Computed values

[r²SCAN] Cu7Ag2 intermetallic (P-31m): cell volume V = 115.6 Å³, number of formula units Z = 1, volume per atom = 12.85 Å³
[r²SCAN] calcium copper silicide (CaCuSi) (P63/mmc): unit-cell volume (6 atoms) = 120.5 Å³, volume per atom = 20.09 Å³
[GGA-PBEsol] iron zinc silicide (Fe5Zn2Si) (Cmmm) (remark: not the ground state): unit cell volume = 181.8 Å³, number of atoms in the cell = 16, volume per atom = 11.36 Å³
[r²SCAN] calcium cadmium aluminum oxide (CaCdAl8O14) (C2): cell volume = 589.6 Å³, number of formula units Z = 2
[GGA-PBEsol] Sn6SiC (P3m1): unit cell volume (Z = 1) = 222.5 Å³, volume per atom = 27.81 Å³
[r2SCAN+rVV10] CsRbC2O4 (Pmc21): unit cell volume = 269.6 Å³, number of formula units Z = 2
[HSE] stannite-type Ag2ZnGeSe4: unit cell volume = 402.4 Å³, number of formula units Z = 2
[GGA-PBE] beta-trisilicon tetranitride (P63/m): volume of the unit cell = 148.7 Å³, number of formula units Z = 2, volume per atom = 10.62 Å³
[MACE-MPA-0 (machine-learned potential)] beryllium telluride (F-43m): unit cell volume = 185.4 Å³, number of atoms in the cell = 8
[PET-OMat-S (machine-learned potential)] titanium ruthenium iron oxide (Ti2RuFeO6) (R3): unit cell volume (hexagonal axes) = 318.2 Å³, number of formula units Z = 3
[r²SCAN] aragonite calcium carbonate: volume of the conventional unit cell = 224.2 Å³, number of formula units Z = 4, volume per atom = 11.21 Å³
[AM05] hafnium titanium gallium carbide (HfTiGaC) (P-3m1): unit cell volume = 117.2 Å³, number of formula units Z = 2